When W4CuAgGa2 (Pm) is calculated with DFT-r2SCAN, the cell volume V (8 atoms) is 123.8 Å³. When ZnBeTe2 (Cm) is calculated with DFT-HSE06, the cell volume V is 407.7 Å³ and the number of atoms in the cell is 16. When radium oxide (F-43m) is calculated with DFT-PBEsol, the cell volume V (Z = 4) is 221.2 Å³ and the volume per atom is 27.66 Å³. When AlNi2V (Fm-3m) is calculated with rMS-RPBEl, the cell volume V (16 atoms) is 192.3 Å³. When Ag3Po2Cl2 (C2/m) is calculated with r2SCAN+rVV10, the cell volume V (14 atoms) is 355.6 Å³. When AlPt6Mg5 (Immm) is calculated with SevenNet-0 (machine-learned potential), the cell volume V (Z = 2) is 376.4 Å³ and the volume per atom is 15.68 Å³. When Sn2IrRhMg4 (P-6m2) is calculated with DFT-r2SCAN, the cell volume V (8 atoms) is 153.4 Å³. When In2GaAsSb2 (P3m1) is calculated with DFT-PBE, the cell volume V is 194.1 Å³, the number of atoms in the cell is 6 and the volume per atom is 32.35 Å³. We ran DFT-PBEsol on Ru2YCaSi2 (P4mm) and found that its cell volume V is 114.6 Å³, its number of formula units Z is 1 and its volume per atom is 19.10 Å³. We ran SevenNet-0 (machine-learned potential) on strontium hexafluorogermanate (Fm-3m) and found that its cell volume V (32 atoms) is 609.7 Å³ and its volume per atom is 19.05 Å³. We ran r2SCAN+rVV10 on CuAlP2S6 (P21) and found that its cell volume V is 397.4 Å³, its number of atoms in the cell is 20 and its volume per atom is 19.87 Å³. When TaWPt2Te8 (P2/m) is calculated with DFT-PBEsol, the cell volume V (Z = 1) is 308.9 Å³. We ran DFT-r2SCAN on Co5Ni (P2/m) and found that its cell volume V is 64.27 Å³, its number of formula units Z is 1 and its volume per atom is 10.71 Å³. When Mg4CuGa (I422) is calculated with HSE03, the cell volume V (Z = 2) is 233.0 Å³. When AgKSbCl6 (C2) is calculated with DFT-PBEsol, the cell volume V (Z = 2) is 539.9 Å³. We ran SG4 on ordered Cd0.5Mg0.5S0.5Se0.5 (Pmm2) and found that its cell volume V (4 atoms) is 101.0 Å³ and its volume per atom is 25.26 Å³. When NiSm2BaO5 (Immm) is calculated with r2SCAN+U, the cell volume V is 259.0 Å³ and the number of formula units Z is 2. When Sn5Mg3 (Pmmm) is calculated with DFT-r2SCAN, the cell volume V (8 atoms) is 195.4 Å³. When CuAu2Si (Imm2) is calculated with DFT-r2SCAN, the cell volume V is 132.8 Å³ and the number of formula units Z is 2. We ran DFT-PBEsol on Al2Ag2Se3S (C2) and found that its cell volume V is 369.7 Å³ and its number of formula units Z is 2. When ZrCaGeO5 (P-1) is calculated with DFT-r2SCAN, the cell volume V is 212.8 Å³ and the number of formula units Z is 2. We ran r2SCAN+rVV10 on Eu2CaPo3 (P-3m1) and found that its cell volume V (Z = 1) is 217.4 Å³. When Ti2ON2 (Ibca) is calculated with r2SCANh, the cell volume V is 828.8 Å³ and the number of atoms in the cell is 80. We ran DFT-r2SCAN on PaCa2P3 (C2/m) and found that its cell volume V (Z = 4) is 581.3 Å³ and its volume per atom is 24.22 Å³.